Simulation summary

Crystal	Space group	System	Functional	Remark	Result	expt.
Ta2Pd3Pt2	C2/m	-	r²SCAN	-	electronic DOS at the Fermi energy 0.45 per eV per atom	-
ordered Ga$_{1.5}$Al$_{0.5}$AsBi	Pmm2	lattice parameters set to Ga$_{3}$AlAs$_{2}$Sb$_{2}$ values	r²SCAN	-	average distance from each atom to its closest neighbor 2.517 angstrom; average distance from the Bi site to its 4 nearest neighbors 2.649 angstrom	-
K2SnSe3	P-1	-	r2SCAN+rVV10	-	C24 7.7 GPa; C25 -0.9 GPa; C26 -0.6 GPa; C34 -0.9 GPa; C35 1.1 GPa; C36 0.3 GPa	-
I222 Ag2BaSnS4(001) on P63mc CdS(11-20)	-	-	r2SCAN+rVV10	-	work of separation 0.73 J m⁻²; shortest interatomic distance across the interface 2.58 angstrom; dipole-induced potential shift at the interface -0.19 eV	-
C8H3Cl3N2O2	P-1	-	r2SCAN+rVV10	-	average QTAIM charge of C 0.49 e; average QTAIM charge of H 0.55 e; average QTAIM charge of O -1.22 e; average QTAIM charge of N -1.30 e; average QTAIM charge of Cl -0.17 e	-
two-layer pseudowollastonite (monocalcium silicate)	-	Ca-site Hf (site 2 of 2), substituted fraction x = 1/6	HSE	doubtful: two programs disagree under PBEsol	maximum site-projected spin moment 0.628 μ_B	-
monoclinic HfO2	P21/c	S on O's site next to interstitial O	r²SCAN	S_O–O_i(+6) has rearranged away from the named sites; S_O–O_i(+6) may not be converged	metastable E(6+/5+) - E$_{VBM}$ 0.86 eV	-
Mg6SiO8	Fm-3m	at 600 K	r²SCAN	-	lattice thermal conductivity (k$_{L}$) 8.2 W/(m·K); lattice contribution to thermal conductivity in the isotopically pure limit 8.3 W/(m·K); lattice thermal conductivity at a crystallite size of 100 nm 6.6 W/(m·K); thermal diffusivity α (lattice only) 2.1 mm²/s; constant-volume volumetric heat capacity ρc_v 3.93 MJ/(m³ K); mode-heat-capacity-weighted average anharmonic linewidth as a percentage of frequency 2.5	-
Cu$_{2}$MgSnSSe$_{3}$	Cm	-	MACE-MPA-0 (machine-learned potential)	-	min. optical phonon freq. at Γ (imag. as negative) 58.45 1/cm	-
Ca3P2	P-3m1	-	r²SCAN	-	enthalpy of formation -1.32 eV atom⁻¹	Ca3P2 (phase not stated): formation enthalpy = -506 kJ/mol (single crystal, 298 K)
AgMgInF6	P42nm	holes	r2SCAN + spin-orbit coupling	The holes are so heavy that they may hop rather than move in bands, which the calculation assumes	thermoelectric power at room temperature and a carrier density of 1e+18 cm⁻³ 816 uV/K; thermoelectric power at room temperature and a carrier density of 1e+19 cm⁻³ 618 uV/K; thermoelectric power at room temperature and a carrier density of 1e+20 cm⁻³ 419 uV/K; thermoelectric power at room temperature and a carrier density of 1e+21 cm⁻³ 216 uV/K	-
BiTa$_{2}$O$_{6}$F	Imma	-	r²SCAN	-	average electron effective mass 0.69 m₀	-
Ca$_{2}$LaNbO$_{6}$	R3	-	r²SCAN	-	mean atomic volume 14.4 Å3/atom	-
KCuC$_{2}$	P4$_{2}$/mmc	-	r²SCAN	-	m$_{e}$* (DOS) 0.42 m₀; electron effective density of states (Nc) at room temperature 6.7e+18 cm⁻³; E$_{CB2}$ − E$_{CB1}$ 0.03 eV; effective hole mass 1.5 m₀; hole DOS mass m$_{dh}$ 8.7 m₀; effective density of states for holes at room temperature 6.4e+20 cm⁻³	-
CsMgH3	Pmmn	-	r²SCAN	-	C11 47.4 GPa; C12 8.1 GPa; C13 9.2 GPa; C22 51.2 GPa; C23 9.7 GPa; C33 37.6 GPa	-
Ba(OH)I·4H$_{2}$O	P-1	-	r2SCAN and r2SCAN+rVV10	-	ε(0) 7.7	-
Hf$_{3}$Ni$_{8}$Cu	R3m	-	r²SCAN	-	Hf 5d orbital occupancy per atom 3.2; hafnium 5d band centre (filled states only, Fermi level at zero) -2.91 eV; Ni 3d orbital occupancy per atom 8.8; nickel 3d band centre (filled states only, Fermi level at zero) -2.18 eV; Cu 3d orbital occupancy per atom 9.7; copper 3d band centre (filled states only, Fermi level at zero) -2.99 eV	-
La$_{2}$Mg$_{3}$Rh$_{2}$	C2/m	-	r²SCAN	-	mean atoms-in-molecules (AIM) basin volume for La 25.4 Å³; mean atoms-in-molecules (AIM) basin volume for Mg 11.2 Å³; mean atoms-in-molecules (AIM) basin volume for Rh 38.1 Å³	-
LaCu2	P6/mmm	-	rev-vdW-DF2	-	enthalpy of formation -0.24 eV atom⁻¹	-
IrCu$_{8}$	I4/mmm	-0.75% strain applied along the [110] axis	r²SCAN	-	min. optical phonon freq. at Γ (imag. as negative) 123.6 1/cm	-
sodium tetrachlorogallate (NaGaCl$_{4}$)	P2$_{1}$2$_{1}$2$_{1}$	Na diffusion via vacancies, ion charge: 1, path: the easiest that leads in all three directions	r2SCAN+rVV10 on a learned potential's paths	-	migration barrier E$_{m}$ for 3D percolation 0.69 eV	-
Rh$_{12}$IrPt$_{3}$	P4/mmm	-	r²SCAN	-	calculated band gap including spin-orbit coupling 0.00 eV	-
LaPt$_{5}$Al$_{2}$	Immm	-	r²SCAN	-	bulk modulus 165 GPa	-
NiCuAuZn	Pmmm	-	r²SCAN	-	interband ε$_{2}$ at 0.5 eV 36; interband ε$_{2}$ at 0.75 eV 40; interband ε$_{2}$ at 1 eV 38; interband ε$_{2}$ at 1.25 eV 32; interband ε$_{2}$ at 1.5 eV 26; interband ε$_{2}$ at 2 eV 23	-